DFT results

formula	symmetry	case	theory	remark	result
Sm$_{16}$WZn$_7$Sb$_{32}$	I-42m	-	r²SCAN+rVV10	4f moments left out	magnetic moment 0.00 μB per atom
rhombohedral Al$_2$O$_3$(0001) on a bcc Ta(111) substrate	-	-	r²SCAN+rVV10	an idealized interface; this method failed its lab check	inverse interface capacitance with frozen ions -0.5 m²/F; added equivalent oxide thickness with frozen ions -0.2 Å
amorphous 80.2SiO$_2$·16.8P$_2$O$_5$·3K$_2$O	-	-	r²SCAN+rVV10	a learned potential made the glass; the cells have voids	density 2.33 g/cm³
CdZnIn$_4$O$_8$	R3m	+1.6% isotropic strain within the (0001) plane	MACE-MPA-0 (machine-learned potential)	-	lowest optical phonon at the zone centre (negative if imaginary) 70.56 cm⁻¹
WSeTe on WTeS	-	-	r²SCAN+rVV10	-	binding energy 18.21 meV/Å²; spacing 3.619 Å; interface dipole -0.148 eV
Sc2NiSi2	C2/m	-	r2SCAN meta-GGA	-	largest atomic moment 0.23 μB; magnetisation 0.09 T; size of the spin polarisation at Fermi level 28 %; lead of parallel spins over the best other order 7 meV per magnetic atom
ordered Sn$_{0.75}$Ge$_{0.25}$S	Pm	119Sn Mössbauer resonance	r²SCAN+rVV10	-	mean isomer shift against CaSnO3 or SnO2 3.29 mm/s
Cs$_4$Ca$_3$F$_{10}$	I4/mmm	-	r2SCAN meta-GGA	-	volume 19.7 Å³ per atom
CaAu$_5$In	I-4m2	-	r2SCAN meta-GGA	-	permittivity at 633 nm (ε1) -11; permittivity at 633 nm (ε2) 22
BiCu2SbS4	Pmn21	(105) surface	r²SCAN+rVV10	-	surface energy 0.49 J/m²
Ti2Mo2Ru	I4/mmm	-	MACE-MPA-0 (machine-learned potential)	without LO-TO splitting	highest zone-center phonon 282 cm⁻¹
amorphous 60In$_2$O$_3$·40ZnO	-	-	r²SCAN+rVV10	a learned potential made the glass	mean Born charge (In) 3.22 e; mean Born charge (O) -2.15 e; mean Born charge (Zn) 2.12 e